[SOGGA] Sc3AuIn2 [P4/mmm, #123]: cell volume V (6 atoms) = 123.8 Å³, volume per atom = 20.64 Å³
[MACE-MPA-0 (machine-learned potential)] YSi [Cmcm]: cell volume V = 350.0 Å³, number of formula units Z = 8, volume per atom = 21.87 Å³
[DFT (r2SCAN)] Mg2RhSb [Fm-3m, #225]: cell volume V (16 atoms) = 292.3 Å³
[hybrid DFT (HSE06)] ZnGa2O4 [Cmcm, #63]: cell volume V = 265.1 Å³, number of atoms in the cell = 28
[SOGGA] CuAg2Sn [C2/m, #12]: cell volume V = 132.4 Å³, number of atoms in the cell = 8, volume per atom = 16.55 Å³
[hybrid DFT (HSE06)] Ca5Ti2N6 [C2/c, #15]: cell volume V (52 atoms) = 830.4 Å³, volume per atom = 15.97 Å³
[DFT (r2SCAN)] ErScZr2Ru4 [P4mm, #99]: cell volume V (16 atoms) = 277.9 Å³, volume per atom = 17.37 Å³
[r²SCAN+D3(BJ)] AsPO4 [Cmcm, #63]: cell volume V = 308.3 Å³, number of formula units Z = 4, volume per atom = 12.84 Å³
[PET-OMat-S (machine-learned potential)] La2Pt [I4/mcm, #140]: cell volume V (Z = 4) = 350.4 Å³, volume per atom = 29.20 Å³
[DFT (r2SCAN)] Sc2TaWC4 [R-3m, #166]: cell volume V (hexagonal axes, 24 atoms) = 273.4 Å³
[DFT (LDA)] CuInSn [I4mm, #107]: cell volume V (Z = 2) = 118.1 Å³
[PET-OMAD-S+D3(BJ) (machine-learned potential)] Al4Se3S [P3m1, #156]: cell volume V = 181.0 Å³, number of formula units Z = 1, volume per atom = 22.63 Å³
[MACE-MPA-0 (machine-learned potential)] In2Al3AsBi4 [R3m, #160]: cell volume V (hexagonal axes, 30 atoms) = 1002 Å³
[DFT (PBEsol)] YPdZn [P-62m, #189]: cell volume V (9 atoms) = 170.5 Å³, volume per atom = 18.95 Å³
[PET-OMAD-S (machine-learned potential)] MgAgLuB6 [Amm2, #38]: cell volume V (18 atoms) = 181.7 Å³
[DFT (PBEsol)] Ta5TiIn2 [I4/mmm, #139]: cell volume V = 290.4 Å³, number of formula units Z = 2